Calculated properties

## RuRh16Pt7 (space group Cm)
r2SCAN results
cell volume V (Z = 2): 679.7 Å³